We ran r2SCAN+rVV10 on hexagonal BaTiO<sub>3</sub>(10-13) (remark: the crystal distorts in a learned potential) and found that its surface semilocal electron affinity is 3.73 eV and its surface semilocal ionisation energy is 5.97 eV. In experiments on BaTiO3 (phase not stated), the surface electron affinity is 3.82 eV (conduction band minimum relative to vacuum).

We ran r2SCAN+rVV10 on the (0 0 1) surface of powellite (CaMoO<sub>4</sub>) and found that its surface semilocal electron affinity is 4.01 eV and its surface semilocal ionisation energy is 7.78 eV.

When InNb<sub>4</sub>Te<sub>4</sub>Se<sub>4</sub>(01-12) (R3m, rhombohedral) is calculated with r2SCAN+rVV10, the surface semilocal electron affinity is 4.80 eV and the surface semilocal ionisation energy is 5.24 eV.

We ran r2SCAN+rVV10 on the (001) surface of Hg3BeSe4 (I-42m) and found that its surface semilocal electron affinity is 5.07 eV and its surface semilocal ionisation energy is 5.36 eV.

When Sr<sub>2</sub>CaTi<sub>3</sub>O<sub>9</sub>(1 1 0) (P4/mmm, tetragonal) is calculated with r2SCAN+rVV10 (remark: about 1.5 eV less on a face of like energy; the crystal distorts in a learned potential), the surface semilocal electron affinity is 4.22 eV and the surface semilocal ionisation energy is 6.51 eV.